Simulation summary

NbCo7 (Fm-3m); r2SCAN meta-GGA; largest site-resolved magnetic moment: 2.11 μB; saturation magnetisation μ_0M_s: 1.22 T; abs((N_↑ − N_↓)/(N_↑ + N_↓)) at E_F: 81 %; magnetic energy difference ΔE = E_other − E_FM (lowest-energy other order): 74 meV per magnetic atom
CrMn₃Te₄ (I-42m, no. 121); r2SCAN+rVV10 (remark: the magnetic order is undecided); largest site-resolved magnetic moment: 4.14 μB; saturation magnetisation μ_0M_s: 0.00 T; abs((N_↑ − N_↓)/(N_↑ + N_↓)) at E_F: 0.0 %; magnetic energy difference ΔE = E_other − E_FM (lowest-energy other order): -291 meV per magnetic atom
CuBaLi₂ (P-6m2, no. 187); r2SCAN meta-GGA; largest site-resolved magnetic moment: 0.14 μB; saturation magnetisation μ_0M_s: 0.01 T; abs((N_↑ − N_↓)/(N_↑ + N_↓)) at E_F: 19 %; magnetic energy difference ΔE = E_other − E_FM (lowest-energy other order): 265 meV per magnetic atom
dicesium lithium hexacyanochromate(III) (Cs₂LiCr(CN)₆) (Fm-3m, no. 225); r2SCAN meta-GGA; largest site-resolved magnetic moment: 2.23 μB; saturation magnetisation μ_0M_s: 0.00 T; magnetic energy difference ΔE = E_other − E_FM (lowest-energy other order): -2 meV per magnetic atom
CaEuNH (R-3m); BEEF-vdW (remark: the magnetic order is undecided); largest site-resolved magnetic moment: 6.63 μB; saturation magnetisation μ_0M_s: 1.19 T; magnetic energy difference ΔE = E_other − E_FM (lowest-energy other order): 0.0 meV per magnetic atom
PbCrSiO5 (P-1); r2SCAN+U; largest site-resolved magnetic moment: 1.92 μB; saturation magnetisation μ_0M_s: 0.25 T; abs((N_↑ − N_↓)/(N_↑ + N_↓)) at E_F: 100 %; magnetic energy difference ΔE = E_other − E_FM (lowest-energy other order): 13 meV per magnetic atom
VKP (P4/nmm, no. 129); r2SCAN meta-GGA; largest site-resolved magnetic moment: 1.15 μB; saturation magnetisation μ_0M_s: 0.00 T; abs((N_↑ − N_↓)/(N_↑ + N_↓)) at E_F: 0.0 %; magnetic energy difference ΔE = E_other − E_FM (lowest-energy other order): -59 meV per magnetic atom
Al₃Fe₇V₂ (I4/mmm, no. 139); DFT (PBE); largest site-resolved magnetic moment: 2.41 μB; saturation magnetisation μ_0M_s: 0.26 T; abs((N_↑ − N_↓)/(N_↑ + N_↓)) at E_F: 72 %; magnetic energy difference ΔE = E_other − E_FM (lowest-energy other order): 2 meV per magnetic atom